Calculated properties

r²SCAN+U predicts that σ-nickel pyrophosphate has a shortest P–O distance of 1.52 Å and a shortest Ni–O distance of 2.03 Å.
r²SCAN gives Ti6Sn5 intermetallic (P6_3/mmc) a real dielectric function ε1(633 nm) of 2.1 and an ε2 at 633 nm of 17.
GGA-PBEsol predicts that strontium thorium bromide (SrThBr6) (R-3) (+2% (0001) biaxial strain) has a lowest zone-centre optic mode frequency (negative when imaginary) of 33.18 cm-1, a direction-averaged optical dielectric constant of 3.392, a zero-frequency electronic refractive index (directional average) of 1.842 and a birefringence Δn (ne − no) of 0.012.
GGA-PBEsol gives the (10-12) surface of TiTa4N6 (P6322) a vacuum work function of 3.6 eV.
r²SCAN gives Ti2Ta5 intermetallic (I4/mmm) a single-crystal elastic constant C11 of 221 GPa, a single-crystal elastic constant C12 of 132 GPa, a single-crystal elastic constant C13 of 135 GPa, a single-crystal elastic constant C33 of 211 GPa, a single-crystal elastic constant C44 of 54.3 GPa and a single-crystal elastic constant C66 of 62.2 GPa.
r²SCAN predicts that Ta7Mo intermetallic (P4/mmm) has a cell parameter a of 4.642 Å, a lattice constant c of 6.584 Å, a calculated density of 15.95 g cm⁻³ and a mean nearest-neighbor separation of 2.834 Å.
GFN1-xTB (tight binding) predicts that wurtzite boron phosphide (uniaxial strain ∥ [11-20]: +1.6%, transverse dimensions constant) has an energy relative to the unstrained structure of 3.339 meV/atom and a uniaxial stress (tension positive) of 5.497 GPa.
r²SCAN gives Pd5Zn3 intermetallic (Cmmm) (remark: metallic, and in good metals electrons carry most of the heat) a ratio of bulk to shear moduli (K/G) of 3.34, a longitudinal sound velocity of 4.64 km s⁻¹, a sound velocity vT (shear mode) of 2.15 km s⁻¹, a Debye-averaged speed of sound of 2.42 km s⁻¹, a ΘD of 297 K and a minimum lattice contribution to the thermal conductivity of 0.85 W m-1 K-1.
HSE06+BSE gives Cl5FFr2GaNa (I4mm) (shear strain of +5.4% between the [110] and [001] directions) a ground-state direct-exciton binding energy of 0.909 eV, an excitation energy of the lowest-lying bright excitonic state of 3.506 eV and a refractive index at 589 nm including excitonic effects of 1.873.
the study of a defect (r²SCAN, against HSE06's band edges) predicts that a Ru atom occupying a Ti lattice site in β-bismuth tetratitanate has a defect formation energy for a midgap Fermi level, minimized over the allowed atomic chemical potentials of 0.49 eV.
r²SCAN+U gives As2FeO6 (C2/m) (at T = 300 K) a median phonon MFP for thermal transport of 41 nm, a median group velocity of heat-carrying phonons of 3.8 km s⁻¹ and a median heat-carrier lifetime of 11 ps.
r²SCAN gives zirconium niobium carbide (ZrNb3C4) (Pm-3m) a G of 207 GPa and an elastic modulus (E) of 502 GPa.
r²SCAN+rVV10 gives Rb2S2SeSn2 (C2/m) an energy separation ΔE to the next valence band of 0.71 eV.
r²SCAN+U gives the (10-2) surface of Na4Fe2O5 (P21/c) (ending in O over Na2FeO, from the bulk band edges) a surface IP of 4.5 eV.
r²SCAN gives HfIrCu (Cmcm) a bulk modulus B0 of 196 GPa.
r²SCAN with HSE06 band edges predicts that a Eu atom occupying a Cd lattice site in wurtz-stannite AgCd2GaS4 has a ZPL energy for electron capture by the +1 charge state of 1.36 eV, a lattice relaxation energy for electron capture by the +1 charge state of 0.14 eV, a PL peak position for radiative electron capture by the +1 charge state of 1.23 eV and an emission FWHM at 300 K for electron capture in charge state +1 of 0.20 eV.
r²SCAN+U gives LiEuUF8 (I-4) a modulus of the Eu atomic spin moment with SO coupling of 6.07 μ_B, a modulus of the U atomic spin moment with SO coupling of 1.38 μ_B and a total spin magnetic moment with spin-orbit coupling of 7.85 μB per formula unit.
r²SCAN+rVV10 with HSE06 band edges predicts that Fm-3m YP(100) on F-43m BeTe(100) (remark: this method failed a lab check: a barrier's change between two metals on one substrate) has an electron injection barrier of 2.25 eV and a hole injection barrier of 0.134 eV.
r²SCAN+rVV10 predicts that CsHS6 (P-1) has a Cs 5p orbital occupancy per atom of 6.0, a centre of gravity of the occupied Cs 5p states with respect to the top of the valence band of -8.05 eV, a H 1s orbital occupancy per atom of 0.7, a centre of gravity of the occupied H 1s states with respect to the top of the valence band of -6.65 eV, a S 3p orbital occupancy per atom of 4.2 and a centre of gravity of the occupied S 3p states with respect to the top of the valence band of -3.56 eV.
r²SCAN predicts that NbRhPdAu intermetallic (I-4m2) has a Nb 4d contribution to N(EF) in states per eV per Nb atom of 0.70, a Rh 4d contribution to N(EF) in states per eV per Rh atom of 0.37, a Pd 4d contribution to N(EF) in states per eV per Pd atom of 0.18 and an Au 5d contribution to N(EF) in states per eV per Au atom of 0.10.
r²SCAN+SOC gives electrons in ordered AgGa0.5Al0.5O2 (I-4) (remark: The undoped crystal's own electrons and holes change the coefficient by 10 μV/K or more up to 10¹⁸ per cm³ at 900 K, and the second set's often at heavier doping and lower temperature too. Those values hang on the gap, and on giving electrons and holes the same relaxation time. r2SCAN usually makes a gap too narrow. HSE06 gives these bands a gap of 1.95 eV) a highest power factor normalised by the relaxation time at 300 K of 2.2 ×10¹⁰ W/(m K² s), a highest power factor normalised by the relaxation time at 600 K of 6.2 ×10¹⁰ W/(m K² s) and a highest power factor normalised by the relaxation time at 900 K of 11 ×10¹⁰ W/(m K² s).
r²SCAN+U predicts that monoclinic Li2O12P3V2 has a formation energy from the elements of -2.6 eV per atom.
r²SCAN predicts that Cr3GaC (Cmcm) has a Cr 3d contribution to N(EF) in states per eV per Cr atom of 0.76, a Ga 4s contribution to N(EF) in states per eV per Ga atom of 0.028, a Ga 4p contribution to N(EF) in states per eV per Ga atom of 0.29 and a C 2p contribution to N(EF) in states per eV per C atom of 0.13.
GGA-PBEsol predicts that V2Ru3Zn intermetallic (P4/mmm) (uniaxial strain ∥ [001]: -2.4%, transverse dimensions constant) (remark: without LO-TO splitting) has a highest optical phonon frequency at Γ of 289 cm-1.